First-principles data

Calculations on Co2O(SeO4)Cl (P21/m) with r²SCAN+U yield a magnetic moment per formula unit of 0.00 μB. Calculations on garnet-type Sr3Y2Ge3O12 with DFT-r2SCAN yield a magnetic moment per formula unit of 0.00 μB. Calculations on orthorhombic AcTa2O6 (Cmcm, #63) with r²SCAN+rVV10 yield a magnetic moment per formula unit of 0.00 μB. With PBE0, we obtain for trigonal SrAlGeO3(BO3) (P-3, #147) a magnetic moment per formula unit of 0.00 μB. With TM, we obtain for hexagonal Mg6MnAs2 (P-62m, #189) (remark: another spin order may be lower) a magnetic moment per formula unit of 3.78 μB. Calculations on orthorhombic FeCoB2 (Pmc21, #26) with DFT (LDA) (remark: other calculations of this phase find no net moment) yield a magnetic moment per formula unit of 0.87 μB. Calculations on cubic Co3Si (Fm-3m, #225) with DFT-r2SCAN yield a magnetic moment per formula unit of 4.30 μB. With DFT-r2SCAN, we obtain for Mo3B2 (P4/mbm) a magnetic moment per formula unit of 0.00 μB. Calculations on Mn2FeIr2CoAl2 (P-4m2) with TM (remark: another spin order may be lower) yield a magnetic moment per formula unit of 7.01 μB. Calculations on TiCo4Cu (F-43m) with DFT-r2SCAN (remark: doubtful) yield a magnetic moment per formula unit of 5.58 μB. Calculations on tetragonal ScTaGa (P4/nmm, #129) with DFT-PBE yield a magnetic moment per formula unit of 0.00 μB. Calculations on hexagonal thorium monocarbide (P63/mmc, #194) with DFT-r2SCAN yield a magnetic moment per formula unit of 0.00 μB. With r²SCAN+rVV10, we obtain for orthorhombic cadmium selenate (Cmcm, #63) a magnetic moment per formula unit of 0.00 μB. With DFT-r2SCAN, we obtain for β-boron suboxide a magnetic moment per formula unit of 0.00 μB. With DFT-PBEsol, we obtain for Co5Ni4CuAg2 (Cm) (remark: another spin order may be lower) a magnetic moment per formula unit of 10.53 μB. Calculations on tetragonal CaLa2CoSn (P4/mmm, #123) with DFT-r2SCAN yield a magnetic moment per formula unit of 0.00 μB. With DFT-HSE06, we obtain for tetragonal CoPtPd2 (I-4m2, #119) (remark: another spin order may be lower) a magnetic moment per formula unit of 3.30 μB. With r²SCAN+D4, we obtain for orthorhombic HfGeTe4 (Cmc21, #36) a magnetic moment per formula unit of 0.00 μB. With DFT-r2SCAN, we obtain for tetragonal Cu3Zn (I4/mmm, #139) a magnetic moment per formula unit of 0.00 μB. Calculations on Ag6SiF12 (R-3) with DFT-r2SCAN yield a magnetic moment per formula unit of 2.00 μB. With DFT-r2SCAN, we obtain for monoclinic Sc2Ta3Ir5 (P21/m, #11) a magnetic moment per formula unit of 0.00 μB. Calculations on NbSiSe4Br4 (P-1) with r²SCAN+D4 yield a magnetic moment per formula unit of 0.00 μB. With DFT-PBE, we obtain for rhombohedral Sb2CoFeO6 (R3, #146) (remark: another spin order may be lower) a magnetic moment per formula unit of 5.00 μB. Calculations on orthorhombic CaMg2Mn2O7 (Cmc21, #36) with PBE+U (remark: another spin order may be lower) yield a magnetic moment per formula unit of 6.0 μB.